DFT results

Within DFT (r2SCAN), Ca2ZnBiN (space group #123) (at 600 K) is found to have a median mean free path of heat-carrying phonons of 4.9 nm, a thermal-conductivity-weighted median phonon group velocity of 2.0 km s⁻¹ and a median τ of heat-carrying phonons of 3.0 ps.
Within r2SCAN+rVV10, GaPSe4 (space group #82) (at 600 K) is found to have a median mean free path of heat-carrying phonons of 19 nm, a thermal-conductivity-weighted median phonon group velocity of 1.8 km s⁻¹ and a median τ of heat-carrying phonons of 8.9 ps.
VSF3 (space group #14) (at 300 K) was studied in r2SCAN+U, where its median mean free path of heat-carrying phonons equals 9.4 nm, its thermal-conductivity-weighted median phonon group velocity equals 2.3 km s⁻¹ and its median τ of heat-carrying phonons equals 4.1 ps.
Within DFT (r2SCAN), LaBiAl2O6 (space group #44) (at 300 K) is found to have a median mean free path of heat-carrying phonons of 4.0 nm, a thermal-conductivity-weighted median phonon group velocity of 3.0 km s⁻¹ and a median τ of heat-carrying phonons of 2.6 ps.
SiSeS (space group #46) (at 300 K) was studied in r2SCAN+rVV10, where its median mean free path of heat-carrying phonons equals 17 nm, its thermal-conductivity-weighted median phonon group velocity equals 3.4 km s⁻¹ and its median τ of heat-carrying phonons equals 5.0 ps.
AgAl3As2Se2 (space group #115) (at 600 K) was studied in DFT (r2SCAN), where its median mean free path of heat-carrying phonons equals 4.9 nm, its thermal-conductivity-weighted median phonon group velocity equals 1.9 km s⁻¹ and its median τ of heat-carrying phonons equals 2.6 ps.
Within DFT (r2SCAN), full-Heusler Fe2TiGe (at 300 K) is found to have a median mean free path of heat-carrying phonons of 41 nm, a thermal-conductivity-weighted median phonon group velocity of 3.0 km s⁻¹ and a median τ of heat-carrying phonons of 15 ps.
BaSnSi2O6 (space group #63) (at 600 K) was studied in DFT (r2SCAN), where its median mean free path of heat-carrying phonons equals 7.8 nm, its thermal-conductivity-weighted median phonon group velocity equals 2.7 km s⁻¹ and its median τ of heat-carrying phonons equals 2.9 ps.